Computed values

crystal	symmetry	case	method	remark	result
Ni2Pt3O8 (nickel platinum oxide)	C2/m, no. 12	-	r2SCAN+U	-	elastic modulus c11 160 GPa; elastic modulus c12 86.6 GPa; elastic modulus c13 128 GPa; elastic modulus c22 319 GPa; elastic modulus c23 123 GPa; elastic modulus c33 320 GPa
tetragonal ZnSiAs2 (100) on top of orthorhombic SrBi2Ta2O9 (100)	-	-	r2SCAN+rVV10 with HSE06 band edges	-	hole barrier from ZnSiAs2 into SrBi2Ta2O9 2.25 eV; electron barrier from SrBi2Ta2O9 into ZnSiAs2 0.21 eV
film of TaN (10-10) (P-62m) on rhombohedral Ba3P2O8 (01-15)	-	-	r2SCAN+rVV10	-	closest atomic contact across the interface 2.10 Å; interface dipole potential 1.02 eV
Ti3Zn3N (titanium zinc nitride)	Fd-3m, no. 227	(110) face, top layer Ti2Zn3N, then Zn	r2SCAN	-	WF 3.9 eV
Sr2PdAu4Ge3 (strontium palladium gold germanide)	P-4m2, no. 115	-	r2SCAN	-	small-sphere absorption in water over the 400–700 nm range 22 μm²/μm³; small-sphere absorption in water over the 700–1350 nm range 8.0 μm²/μm³
K2Cu2(SO4)3	P212121	-	r2SCAN shifted to the HSE06 gap	-	direct absorption onset at α = 1 μm⁻¹ 3.81 eV; calculated absorption edge offset above Eg 0.22 eV; direct absorption onset at α = 10 μm⁻¹ 4.68 eV; direct absorption coefficient at 589 nm 0.00 per μm; ideal solar cell efficiency for a 0.5 μm thick absorber with direct absorption only 0.2 %
Sr2CaCu3O6	P4/mmm	-	HSE06	-	calculated electronic band gap 0.0 eV
Ba3InRhO6	R-3c	-	r2SCAN	-	electron band mass 0.50 m_0
LiGeBO4	I-4	electrons	HSE06 + spin-orbit coupling	-	S (600 K, doping 1e+18 cm⁻³) -513 μV K⁻¹; S (600 K, doping 1e+19 cm⁻³) -317 μV K⁻¹; S (600 K, doping 1e+20 cm⁻³) -139 μV K⁻¹
La2Zn3Sn	Fmmm	-	r2SCAN	-	shortest Zn–Zn bond length 2.54 Å; shortest Zn–Sn bond length 2.72 Å; shortest La–Zn bond length 3.23 Å; shortest La–Sn bond length 3.35 Å
ordered Mg0.8Zn0.2O	Immm, no. 71	biaxially strained by -1% in the (010) plane	PBEsol	without LO-TO splitting	ω_max(Γ) 626 cm-1
Ba-Au-Al compound BaAuAl6	P4/mmm, no. 123	-	r2SCAN	-	electronic density of states at the Fermi level N(EF) 0.25 per eV per atom
La-Zn-Ga compound La2ZnGa3	Fmmm, no. 69	-	r2SCAN	-	lanthanum 5d occupation number per atom 2.1; barycentre of the filled part of the La 5d band referenced to the Fermi energy -1.66 eV; lanthanum 4f occupation number per atom 0.1; barycentre of the filled part of the La 4f band referenced to the Fermi energy -1.26 eV; zinc 3d occupation number per atom 9.9; barycentre of the filled part of the Zn 3d band referenced to the Fermi energy -7.20 eV
Nd2Sc2SnSiO	C2/m	-	r2SCAN	-	rigidity modulus 54 GPa; Young modulus 134 GPa
LiHoSe2	R-3m	-	r2SCAN	4f levels left out	convex hull distance ΔE_hull 0.0 meV/atom; density 5.99 g/cc
NiAs-type MnSb	P63/mmc	-	r2SCAN	-	unscreened Drude plasma energy 4.98 eV; minimum principal-axis bare plasma energy ħω_p,min 4.87 eV; energy of the lowest-lying plasmon 16.21 eV; plasmonic figure of merit −ε′/ε″ at 633 nm 0.35; absorptance averaged over the solar spectrum in the opaque limit 38 %; visible light transmission (VLT) through a 10 nm film 32 %